At the r²SCAN level, Zr2ZnIn5 in Pbam shows a conventional cell volume (Z = 2) of 338.6 Å³.

According to r²SCAN+rVV10, Po in R-3m has a conventional cell volume (hexagonal axes, 3 atoms) of 109.3 Å³.

At the LDA level, HfSnO4 in F-43m, No. 216 shows a conventional cell volume (24 atoms) of 696.7 Å³.

At the r²SCAN+rVV10 level, Mg(OH)Cl (magnesium hydroxide chloride) in P63mc, No. 186 shows a conventional cell volume (Z = 2) of 100.4 Å³ and a volume per atom of 12.55 Å³.

According to GGA-PBEsol, Ba2IrPtO6 in P-3m1, No. 164 has a conventional cell volume (10 atoms) of 149.5 Å³ and a volume per atom of 14.95 Å³.

At the HSE06+D3 level, Li2ZnSnTe4 in I-42m, No. 121 shows a conventional cell volume of 463.4 Å³ and a number of atoms in the cell of 16.

At the HSE06 level, Ba2Mg6In in P-3m1, No. 164 shows a conventional cell volume (9 atoms) of 276.1 Å³.

At the vdW-DF3-opt2 level, CoCO3 in R-3c shows a conventional cell volume (hexagonal axes) of 275.4 Å³ and a number of atoms in the cell of 30.

According to r²SCAN, RbBaSiO3(OH) in P21, No. 4 has a conventional cell volume (Z = 2) of 253.4 Å³ and a volume per atom of 15.84 Å³.

At the r²SCAN level, NaLa2TaS4O2 in P1, No. 1 shows a conventional cell volume (Z = 1) of 215.0 Å³.

At the GGA-PBEsol level, W in Pm-3n shows a conventional cell volume (8 atoms) of 127.5 Å³.

According to GGA-PBEsol, KIrTe2 in P-3m1, No. 164 has a conventional cell volume (Z = 1) of 110.5 Å³.

According to r²SCAN, Na2PdH6 in P-3m1, No. 164 has a conventional cell volume of 104.8 Å³, a number of atoms in the cell of 9 and a volume per atom of 11.64 Å³.

At the EAM (force field) level, Fe4CoPd5 in P4/mmm, No. 123 shows a conventional cell volume of 133.2 Å³ and a number of formula units Z of 1.

According to r²SCAN, CoCu3Sn6 in P21/c has a conventional cell volume of 398.2 Å³ and a number of atoms in the cell of 20.

According to HSE06, CdMgSSe in Cm, No. 8 has a conventional cell volume of 412.5 Å³, a number of atoms in the cell of 16 and a volume per atom of 25.78 Å³.

At the r²SCAN level, LaAu2ZnAl in I-4m2, No. 119 shows a conventional cell volume of 209.9 Å³ and a number of atoms in the cell of 10.

At the GGA-PBEsol level, Ca2CoNaN in P4/mmm, No. 123 shows a conventional cell volume of 93.89 Å³, a number of formula units Z of 1 and a volume per atom of 18.78 Å³.

According to optB88-vdW, Pt3Cu5 in R-3m, No. 166 has a conventional cell volume (hexagonal axes) of 327.0 Å³, a number of formula units Z of 3 and a volume per atom of 13.62 Å³.

At the r²SCAN level, CoNi in P-6m2, No. 187 shows a conventional cell volume of 21.18 Å³ and a number of atoms in the cell of 2.

At the HSE06 level, SrCuSi in P-6m2 shows a conventional cell volume (Z = 1) of 68.69 Å³.

According to SevenNet-0 (machine-learned potential), TiW3 in Immm, No. 71 has a conventional cell volume of 128.3 Å³, a number of formula units Z of 2 and a volume per atom of 16.04 Å³.

According to GGA-PBE, MgZn2O3 in Cm, No. 8 has a conventional cell volume (24 atoms) of 295.7 Å³.

At the r²SCAN level, BaPtHg in Pnma, No. 62 shows a conventional cell volume of 321.0 Å³, a number of atoms in the cell of 12 and a volume per atom of 26.75 Å³.